Computed values

Formula	Symmetry	Theory	Remark	Result
ZnFe7Si4O16	P21/c	r2SCAN+U	-	largest site-resolved magnetic moment 3.48 Bohr magnetons; μ_0M_s 0.00 T; energy change from FM to the most stable non-FM ordering -14 meV per magnetic atom
GaAl2MoTe6 (gallium aluminum molybdenum telluride)	P2/c	r2SCAN+rVV10	the magnetic order is undecided	largest site-resolved magnetic moment 1.69 Bohr magnetons; μ_0M_s 0.00 T; abs((N_↑ − N_↓)/(N_↑ + N_↓)) at E_F 0.00 %
Fe6GeSb3	Cmcm	r²SCAN	-	largest site-resolved magnetic moment 2.93 Bohr magnetons; μ_0M_s 1.13 T; abs((N_↑ − N_↓)/(N_↑ + N_↓)) at E_F 35 %; energy change from FM to the most stable non-FM ordering 7 meV per magnetic atom
LaGd2AcCu2TiO10	P21	r2SCAN+U	-	largest site-resolved magnetic moment 6.84 Bohr magnetons; μ_0M_s 0.00 T; energy change from FM to the most stable non-FM ordering -80.8 meV per magnetic atom
MgVBe2 intermetallic	Pmm2	r²SCAN	-	largest site-resolved magnetic moment 1.92 Bohr magnetons; μ_0M_s 0.00 T; abs((N_↑ − N_↓)/(N_↑ + N_↓)) at E_F 0.00 %
SrCo5P3	Cmcm	r²SCAN	the magnetic order is undecided	largest site-resolved magnetic moment 1.17 Bohr magnetons; μ_0M_s 0.00 T; abs((N_↑ − N_↓)/(N_↑ + N_↓)) at E_F 0.00 %; energy change from FM to the most stable non-FM ordering -3 meV per magnetic atom
SrCuCrF6 (strontium copper chromium fluoride)	P21	r2SCAN+U	the magnetic order is undecided	largest site-resolved magnetic moment 2.37 Bohr magnetons; μ_0M_s 0.00 T; energy change from FM to the most stable non-FM ordering -2 meV per magnetic atom
CuHgSe2 (copper mercury selenide)	I-42d	HSE06	-	largest site-resolved magnetic moment 0.12 Bohr magnetons; μ_0M_s 0.05 T
Mn2MoF7 (manganese molybdenum fluoride)	C2	r2SCAN+U	-	largest site-resolved magnetic moment 4.25 Bohr magnetons; μ_0M_s 0.00 T; energy change from FM to the most stable non-FM ordering -14 meV per magnetic atom
Ba2CaRuSb3	P-1	r²SCAN	the magnetic order is undecided	largest site-resolved magnetic moment 0.05 Bohr magnetons; μ_0M_s 0.01 T; abs((N_↑ − N_↓)/(N_↑ + N_↓)) at E_F 6 %
Hf12Ti35Ru intermetallic	Pm	r²SCAN	-	largest site-resolved magnetic moment 0.67 Bohr magnetons; μ_0M_s 0.00 T; abs((N_↑ − N_↓)/(N_↑ + N_↓)) at E_F 0.00 %
LiTi5O8 (lithium titanium oxide)	C2/m	r²SCAN	the magnetic order is undecided	largest site-resolved magnetic moment 0.44 Bohr magnetons; μ_0M_s 0.10 T; abs((N_↑ − N_↓)/(N_↑ + N_↓)) at E_F 51 %
Ti3RuO8 (titanium ruthenium oxide)	Cm	r2SCAN+U	-	largest site-resolved magnetic moment 1.02 Bohr magnetons
YMoAlC (yttrium molybdenum aluminum carbide)	Amm2	r²SCAN	the magnetic order is undecided	largest site-resolved magnetic moment 0.13 Bohr magnetons; μ_0M_s 0.04 T; abs((N_↑ − N_↓)/(N_↑ + N_↓)) at E_F 0.00 %; energy change from FM to the most stable non-FM ordering 4 meV per magnetic atom
MgMn2MoO6	P1	r2SCAN+U	-	largest site-resolved magnetic moment 4.08 Bohr magnetons; μ_0M_s 0.00 T; energy change from FM to the most stable non-FM ordering -17 meV per magnetic atom
K2Mn2Si3O9	Pc	r²SCAN	-	largest site-resolved magnetic moment 4.14 Bohr magnetons; μ_0M_s 0.00 T; energy change from FM to the most stable non-FM ordering -4 meV per magnetic atom
BeAl2VO6 (beryllium aluminum vanadium oxide)	P21/c	r2SCAN+U	the magnetic order is undecided	largest site-resolved magnetic moment 0.78 Bohr magnetons; μ_0M_s 0.00 T; energy change from FM to the most stable non-FM ordering 0.0 meV per magnetic atom
BaMo2O4 (barium molybdenum oxide)	Fd-3m	r2SCAN+U	-	largest site-resolved magnetic moment 1.77 Bohr magnetons; μ_0M_s 0.00 T; energy change from FM to the most stable non-FM ordering -17 meV per magnetic atom
ScFe2B2 (scandium iron boride)	Cmmm	r²SCAN	-	largest site-resolved magnetic moment 1.77 Bohr magnetons; μ_0M_s 0.00 T; abs((N_↑ − N_↓)/(N_↑ + N_↓)) at E_F 0.00 %; energy change from FM to the most stable non-FM ordering -41 meV per magnetic atom
Li8Mn3Cr(PO4)6	P1	r2SCAN+U	the magnetic order is undecided	largest site-resolved magnetic moment 4.19 Bohr magnetons; μ_0M_s 0.02 T; energy change from FM to the most stable non-FM ordering -1 meV per magnetic atom
GeMoO4	C2/m	r²SCAN	-	largest site-resolved magnetic moment 0.31 Bohr magnetons; μ_0M_s 0.00 T; abs((N_↑ − N_↓)/(N_↑ + N_↓)) at E_F 0.00 %; energy change from FM to the most stable non-FM ordering -5 meV per magnetic atom
FeNiSi	F-43m	r²SCAN	-	largest site-resolved magnetic moment 3.21 Bohr magnetons; μ_0M_s 1.12 T; abs((N_↑ − N_↓)/(N_↑ + N_↓)) at E_F 25 %; energy change from FM to the most stable non-FM ordering 20 meV per magnetic atom
MnIr4Ga intermetallic	P-6m2	r²SCAN	-	largest site-resolved magnetic moment 3.48 Bohr magnetons; μ_0M_s 0.00 T; abs((N_↑ − N_↓)/(N_↑ + N_↓)) at E_F 0.00 %; energy change from FM to the most stable non-FM ordering -191 meV per magnetic atom
TiFeCo2 intermetallic	Fm-3m	r²SCAN	-	largest site-resolved magnetic moment 3.17 Bohr magnetons; μ_0M_s 1.35 T; abs((N_↑ − N_↓)/(N_↑ + N_↓)) at E_F 56 %; energy change from FM to the most stable non-FM ordering 168 meV per magnetic atom